{"compound": "SrAu₅Sb₂ (strontium gold antimonide)", "space_group": "Immm, #71", "method": "r²SCAN", "energy above hull [meV/atom]": 65, "cohesive energy [eV/atom]": 3.33, "states at Fermi level [per eV per atom]": 0.33, "unenhanced Sommerfeld coefficient [mJ/(mol K²)]": 6.16, "density [g/cm³]": 11.83, "formation energy with spin-orbit coupling [eV/atom]": -0.325}
{"compound": "Mn₂FeO₃ (manganese iron oxide)", "space_group": "P2, #3", "method": "self-consistent phonons (a learned potential corrected by r²SCAN+U, on DFT's structure as the potential relaxed it when warm)", "vibrational entropy at 300 K by SCPH in a potential corrected to r2SCAN+U [J/(mol K)]": 135.6, "vibrational free energy at 300 K by SCPH in a potential corrected to r2SCAN+U [meV per atom]": 19.1, "volume at 300 K by SCPH in a potential corrected to r2SCAN+U [Å³ per atom]": 10.88, "anharmonicity σ at 300 K by SCPH in a potential corrected to r2SCAN+U": 0.31}
{"compound": "Ag₃PtBr₆F₂", "space_group": "C2/m, #12", "method": "r²SCAN+rVV10", "energy above hull [meV/atom]": 53, "cohesive energy [eV/atom]": 2.79, "states at Fermi level [per eV per atom]": 0.39, "unenhanced Sommerfeld coefficient [mJ/(mol K²)]": 11.0, "density [g/cm³]": 6.19, "formation energy with spin-orbit coupling [eV/atom]": -0.594}
{"compound": "In₂SiSeS₂", "space_group": "P1̄, #2", "method": "r²SCAN+rVV10", "vibrational entropy (50 K) [J/(mol K)]": 57.6, "vibrational entropy (100 K) [J/(mol K)]": 115.2, "vibrational entropy (200 K) [J/(mol K)]": 192.6, "vibrational entropy (298 K) [J/(mol K)]": 244.8, "vibrational entropy (600 K) [J/(mol K)]": 343.8, "vibrational entropy (1000 K) [J/(mol K)]": 418.8}
{"compound": "ScIr₄Zn₈ intermetallic", "space_group": "I4/mmm, #139", "method": "r²SCAN", "energy above hull [meV/atom]": 67, "cohesive energy [eV/atom]": 3.76, "states at Fermi level [per eV per atom]": 0.35, "unenhanced Sommerfeld coefficient [mJ/(mol K²)]": 10.8, "density [g/cm³]": 11.18, "formation energy with spin-orbit coupling [eV/atom]": -0.340}
{"compound": "La₃RhIn₃Pb₂ intermetallic", "space_group": "P6̄2m, #189", "method": "r²SCAN", "energy above hull [meV/atom]": 0.0, "cohesive energy [eV/atom]": 4.10, "states at Fermi level [per eV per atom]": 0.45, "unenhanced Sommerfeld coefficient [mJ/(mol K²)]": 9.63, "density [g/cm³]": 8.53, "formation energy with spin-orbit coupling [eV/atom]": -0.777}
{"compound": "YNiSi₂ (yttrium nickel silicide)", "space_group": "Cmcm, #63", "method": "r²SCAN", "energy above hull [meV/atom]": 0.0, "cohesive energy [eV/atom]": 5.40, "states at Fermi level [per eV per atom]": 0.34, "unenhanced Sommerfeld coefficient [mJ/(mol K²)]": 3.20, "density [g/cm³]": 5.24}
{"compound": "half-Heusler HfCoBi", "method": "r²SCAN", "vibrational entropy (50 K) [J/(mol K)]": 11.4, "vibrational entropy (100 K) [J/(mol K)]": 37.5, "vibrational entropy (200 K) [J/(mol K)]": 79.2, "vibrational entropy (298 K) [J/(mol K)]": 106.8, "vibrational entropy (600 K) [J/(mol K)]": 157.8, "vibrational entropy (1000 K) [J/(mol K)]": 195.6}
{"compound": "Y₈Te₃Se₃S", "space_group": "R3̄m, #166", "method": "r²SCAN+rVV10", "energy above hull [meV/atom]": 86, "cohesive energy [eV/atom]": 5.27, "states at Fermi level [per eV per atom]": 0.33, "unenhanced Sommerfeld coefficient [mJ/(mol K²)]": 11.7, "density [g/cm³]": 5.59, "formation energy with spin-orbit coupling [eV/atom]": -1.699}
{"compound": "Yb2RhOsO6", "space_group": "C2/m", "method": "r²SCAN", "energy above hull [meV/atom]": 146, "cohesive energy [eV/atom]": 5.56, "states at Fermi level [per eV per atom]": 0.90, "unenhanced Sommerfeld coefficient [mJ/(mol K²)]": 21.1, "density [g/cm³]": 10.44, "formation energy with spin-orbit coupling [eV/atom]": -2.114}
{"compound": "TaRhAl₅ intermetallic", "space_group": "P4/mmm, #123", "method": "PBEsol+DMFT", "electronic heat capacity coefficient γ [mJ/(mol K²)]": 6.461}
{"compound": "Ba₂AgO₂F", "space_group": "R3̄m, #166", "method": "GGA-PBEsol", "lowest optical phonon at the zone centre (negative if imaginary) [cm⁻¹]": 43.51, "mean electronic relative permittivity": 3.748, "mean linear thermal expansion coefficient at 300 K [10⁻⁶/K]": 16.29, "mean Grüneisen parameter at 300 K": 1.412, "heat capacity at constant pressure at 300 K [J/(mol K)]": 137.88, "entropy at 298.15 K [J/(mol K)]": 214.02}
{"compound": "TlDyS₂ (thallium dysprosium sulfide)", "space_group": "R3̄m, #166", "method": "r²SCAN+rVV10", "vibrational entropy (50 K) [J/(mol K)]": 31.6, "vibrational entropy (100 K) [J/(mol K)]": 68.8, "vibrational entropy (200 K) [J/(mol K)]": 124.0, "vibrational entropy (298 K) [J/(mol K)]": 160.8, "vibrational entropy (600 K) [J/(mol K)]": 228.4, "vibrational entropy (1000 K) [J/(mol K)]": 279.2}
{"compound": "SbTeI", "space_group": "C2/m, #12", "method": "r²SCAN+rVV10", "vibrational entropy (50 K) [J/(mol K)]": 34.5, "vibrational entropy (100 K) [J/(mol K)]": 73.2, "vibrational entropy (200 K) [J/(mol K)]": 120.6, "vibrational entropy (298 K) [J/(mol K)]": 149.7, "vibrational entropy (600 K) [J/(mol K)]": 201.6, "vibrational entropy (1000 K) [J/(mol K)]": 239.7}
{"compound": "NbPdCu₄ intermetallic", "space_group": "F4̄3m, #216", "method": "PBEsol+DMFT", "electronic heat capacity coefficient γ [mJ/(mol K²)]": 12.210}
{"compound": "BaCa₂O₃ (barium calcium oxide)", "space_group": "P3̄m1, #164", "method": "r²SCAN", "vibrational entropy (50 K) [J/(mol K)]": 10.8, "vibrational entropy (100 K) [J/(mol K)]": 40.8, "vibrational entropy (200 K) [J/(mol K)]": 105.0, "vibrational entropy (298 K) [J/(mol K)]": 154.8, "vibrational entropy (600 K) [J/(mol K)]": 252.6, "vibrational entropy (1000 K) [J/(mol K)]": 327.6}
{"compound": "Pd₇Bi₃ intermetallic", "space_group": "C2/m, #12", "method": "r²SCAN", "energy above hull [meV/atom]": 58, "cohesive energy [eV/atom]": 3.76, "states at Fermi level [per eV per atom]": 0.48, "unenhanced Sommerfeld coefficient [mJ/(mol K²)]": 11.2, "density [g/cm³]": 12.58, "formation energy with spin-orbit coupling [eV/atom]": -0.140}
{"compound": "TaNi₂Al intermetallic", "space_group": "P4/mmm, #123", "method": "PBEsol+DMFT", "electronic heat capacity coefficient γ [mJ/(mol K²)]": 6.864, "experiment": "TaNi2Al (Heusler, Fm-3m): Sommerfeld coefficient = 10.008 mJ/(mol K²)"}
{"compound": "PbSc₃(BO₃)₄", "space_group": "R32, #155", "method": "r²SCAN", "energy above hull [meV/atom]": 27, "cohesive energy [eV/atom]": 6.58, "states at Fermi level [per eV per atom]": 0.12, "unenhanced Sommerfeld coefficient [mJ/(mol K²)]": 5.6, "density [g/cm³]": 4.34, "formation energy with spin-orbit coupling [eV/atom]": -2.880}
{"compound": "Ag6MnTaSe8", "space_group": "F-43m", "method": "r²SCAN, harmonic", "ratio of the lowest phonon gap's upper edge to its lower (1 if there is no gap) by r2SCAN": 1.24, "zero-point energy by r2SCAN [meV per atom]": 23.6, "vibrational entropy at 298 K by r2SCAN [J/(mol K)]": 696}
{"compound": "B2 VFe", "method": "PBEsol+DMFT", "electronic heat capacity coefficient γ [mJ/(mol K²)]": 25.06}
{"compound": "Sc6ZrSe8", "space_group": "Fm-3m", "method": "r²SCAN", "energy above hull [meV/atom]": 47, "cohesive energy [eV/atom]": 5.17, "states at Fermi level [per eV per atom]": 0.55, "unenhanced Sommerfeld coefficient [mJ/(mol K²)]": 19.5, "density [g/cm³]": 5.15}
{"compound": "Ni₂RuGa₃ intermetallic", "space_group": "P4/mmm, #123", "method": "r²SCAN", "energy above hull [meV/atom]": 38, "cohesive energy [eV/atom]": 4.39, "states at Fermi level [per eV per atom]": 0.34, "unenhanced Sommerfeld coefficient [mJ/(mol K²)]": 4.74, "density [g/cm³]": 9.46}
{"compound": "Co₃Ni₂Ag₃ intermetallic", "space_group": "Cmmm, #65", "method": "PBEsol+DMFT", "electronic heat capacity coefficient γ [mJ/(mol K²)]": 282.56}
{"compound": "perovskite SmNiO₃", "space_group": "Pnma, #62", "method": "r²SCAN", "energy above hull [meV/atom]": 0.0, "states at Fermi level [per eV per atom]": 0.11, "unenhanced Sommerfeld coefficient [mJ/(mol K²)]": 1.30, "density [g/cm³]": 7.88, "net moment without 4f moments [μB per formula unit]": 1}
{"compound": "Sc₄ZrTaCo₆ intermetallic", "space_group": "I4/mmm, #139", "method": "PBEsol+DMFT", "electronic heat capacity coefficient γ [mJ/(mol K²)]": 49.94}
{"compound": "Al₂TiCl₈ (aluminum titanium chloride)", "space_group": "C2/c, #15", "method": "r²SCAN+U+rVV10", "vibrational entropy (50 K) [J/(mol K)]": 54, "vibrational entropy (100 K) [J/(mol K)]": 136, "vibrational entropy (200 K) [J/(mol K)]": 267, "vibrational entropy (298 K) [J/(mol K)]": 361, "vibrational entropy (600 K) [J/(mol K)]": 540, "vibrational entropy (1000 K) [J/(mol K)]": 678}
{"compound": "La₂Ir₃PdSi₄ (lanthanum iridium palladium silicide)", "space_group": "P4̄m2, #115", "method": "PBEsol+DMFT", "electronic heat capacity coefficient γ [mJ/(mol K²)]": 16.08}
{"compound": "BiPt₃O₈ (bismuth platinum oxide)", "space_group": "P6₃mc, #186", "method": "r²SCAN", "energy above hull [meV/atom]": 83, "cohesive energy [eV/atom]": 4.20, "states at Fermi level [per eV per atom]": 0.19, "unenhanced Sommerfeld coefficient [mJ/(mol K²)]": 5.4, "density [g/cm³]": 9.43, "formation energy with spin-orbit coupling [eV/atom]": -0.683}
{"compound": "SrPd₅Au₇ intermetallic", "space_group": "Imm2, #44", "method": "r²SCAN", "energy above hull [meV/atom]": 39, "cohesive energy [eV/atom]": 3.83, "states at Fermi level [per eV per atom]": 0.41, "unenhanced Sommerfeld coefficient [mJ/(mol K²)]": 12.7, "density [g/cm³]": 14.09, "formation energy with spin-orbit coupling [eV/atom]": -0.268}
{"compound": "ordered Ba₀.₅Sr₀.₅As₂", "space_group": "Pm, #6", "method": "r²SCAN+rVV10", "energy above hull [meV/atom]": 35, "cohesive energy [eV/atom]": 3.67, "states at Fermi level [per eV per atom]": 0.06, "unenhanced Sommerfeld coefficient [mJ/(mol K²)]": 0.45, "density [g/cm³]": 5.36}
{"compound": "Tb₁₁CdAuGe₈Si₃O₄₂", "space_group": "P3̄m1, #164", "system": "element: Ge", "method": "PBEsol, harmonic", "ratio of the lowest phonon gap's upper edge to its lower (1 if there is no gap) by PBEsol": 1, "zero-point energy by PBEsol [meV per atom]": 70.2, "vibrational entropy at 298 K by PBEsol [J/(mol K)]": 1208, "mean frequency of Ge's vibrations by PBEsol [cm⁻¹]": 267, "mean force constant of Ge by PBEsol [N/m]": 363, "root-mean-square displacement of Ge along one axis at 0 K by PBEsol [Å]": 0.0323}